Computed values

[vdW-DF-cx] Al1 Fe1 Pt1 (P6₃/mmc): volume = 14 Å³/atom
[MACE-MPA-0 (machine-learned potential)] Cu2 Sb1 Te1 (P6̄m2): formation energy = 0.0 eV/atom